r2SCAN+rVV10 gives Cs2SnSiI6 [I4/m] a total magnetic moment of 0.00 μB/formula unit. LDA+SOC gives MnCuCoAl [F-43m] (remark: another spin order may be lower) a net moment per formula unit of 3.94 μB. r2SCAN+rVV10 gives Eu(SH)Br [P63mc] (remark: the magnetic order is undecided) a magnetic moment per formula unit of 7.0 μB. r2SCAN+rVV10 predicts that CrZrF6 [P-1] has a net moment per formula unit of 0.00 μB. r2SCAN+rVV10 gives NbWSe4 [P-6m2] a total spin moment of 0.00 μB per formula unit. r2SCAN meta-GGA predicts that Ho2BeAl2B7 [Amm2] (remark: 4f moments left out) has a magnetic moment of 0.00 μB/formula unit. HSE06 hybrid DFT predicts that SrCaIr2O6 [C2/m] (remark: another spin order may be lower) has a net moment of 2.0 μB per formula unit. r2SCAN meta-GGA gives Gd2Hf4O11 [Cm] a net moment per formula unit of 0.00 μB. r2SCAN meta-GGA predicts that HoCo3B2 [P6/mmm] (remark: other calculations of this phase find no net moment) has a total magnetic moment of 4.97 μB per formula unit. r2SCAN meta-GGA gives C49 HfSi2 a net moment of 0.00 μB per formula unit. r2SCAN meta-GGA predicts that AcAlO3 [Pnma] has a net moment of 0.00 μB/formula unit. r2SCAN+rVV10 gives InGa3Sb3As [Pmn21] a net magnetic moment of 0.00 μB/formula unit.